First-principles data

When AcFeO3 [R-3c] is calculated with r²SCAN+U, the unit cell volume (hexagonal axes) is 381.0 Å³ and the number of formula units Z is 6.

We ran DFT-PBEsol on LiAuSe [Cmcm] and found that its unit cell volume (Z = 4) is 289.5 Å³.

We ran DFT-PBEsol on ordered Hg0.25Zn0.75Te [P3m1, #156] and found that its unit cell volume is 235.9 Å³, its number of atoms in the cell is 8 and its volume per atom is 29.49 Å³.

We ran r²SCAN+rVV10 on O10 Sb1 Ta1 V2 [P2_1/c, #14] and found that its volume of the unit cell is 379.1 Å³, its number of atoms in the cell is 28 and its volume per atom is 13.54 Å³.